PET-OMAD-S (machine-learned potential) run on antiferrodistortive STO finished: unit cell volume = 235.0 Å³, number of atoms in the cell = 20
r2SCAN-L run on NiCoGeSi3 (R3m) finished: unit cell volume (hexagonal axes, Z = 3) = 240.6 Å³, volume per atom = 13.37 Å³
DFT (LDA) run on SiSn (Imm2) finished: cell volume = 314.8 Å³, number of formula units Z = 6
DFT (r2SCAN) run on FeNiSi (F-43m) finished: unit cell volume (12 atoms) = 160.6 Å³, volume per atom = 13.38 Å³
DFT (r2SCAN) run on Ta3Zr6Na2C6O6 (C2/m) finished: unit cell volume = 586.0 Å³, number of atoms in the cell = 46, volume per atom = 12.74 Å³
DFT (PBE) run on Rb2La2Sb2O (Imm2) finished: unit cell volume (Z = 2) = 464.1 Å³, volume per atom = 33.15 Å³
DFT (r2SCAN) run on AlIn3N3Sb (Pmm2) finished: unit cell volume (Z = 1) = 143.9 Å³, volume per atom = 17.99 Å³
r2SCAN+rVV10 run on SnCu2Tl2Se4 (Ibam) finished: conventional cell volume (36 atoms) = 892.8 Å³
r2SCAN+SOC run on LiMgBa6 (I4/mmm) finished: unit cell volume = 878.9 Å³, number of formula units Z = 2
PET-OMat-S (machine-learned potential) run on LaLi3As2 (P-3m1) finished: unit cell volume (Z = 1) = 115.8 Å³, volume per atom = 19.30 Å³
r2SCAN+rVV10 run on InTi2N MAX phase finished: unit cell volume = 113.4 Å³, number of formula units Z = 2
DFT (PBEsol) run on cubic silicon diphosphide finished: cell volume (Z = 4) = 184.4 Å³
PET-OMat-S+D3(BJ) (machine-learned potential) run on MgCd4STe4 (P1) finished: unit cell volume = 320.6 Å³, number of atoms in the cell = 10
DFT (r2SCAN) run on RbRhUS3 (Cmcm) finished: unit cell volume = 578.2 Å³, number of formula units Z = 4, volume per atom = 24.09 Å³
DFT (PBE) run on ZnCd3SeTe3 (R3m) finished: unit cell volume (hexagonal axes) = 788.8 Å³, number of formula units Z = 3
DFT (r2SCAN) run on NbHf4Ba5N10 (P4/n) finished: unit cell volume = 708.8 Å³, number of formula units Z = 2
hybrid DFT (HSE06) run on perovskite lutetium chromite finished: unit cell volume (20 atoms) = 212.4 Å³
PET-OMat-S (machine-learned potential) run on InAuCs2Cl6 (Pmn2_1) finished: unit cell volume = 671.8 Å³, number of formula units Z = 2, volume per atom = 33.59 Å³
vdW-DF-cx run on 1T-MnTe2 (P-3m1) finished: conventional cell volume (Z = 1) = 76.33 Å³
DFT (r2SCAN) run on AgErGe (P-62m) finished: unit cell volume (9 atoms) = 180.5 Å³
DFT (r2SCAN) run on Ru2Ir3Cr (Amm2) finished: volume of the unit cell = 162.6 Å³, number of formula units Z = 2, volume per atom = 13.55 Å³
r2SCAN+rVV10 run on elpasolite BiKCs2Cl6 finished: unit cell volume = 1407 Å³, number of formula units Z = 4, volume per atom = 35.18 Å³
revPBE+D3 run on 1T-ZrSe2 (P-3m1) finished: cell volume (3 atoms) = 70.35 Å³
DFT (PBEsol) run on Ni3Co3Cu2 (P-4m2) finished: unit-cell volume (8 atoms) = 85.05 Å³, volume per atom = 10.63 Å³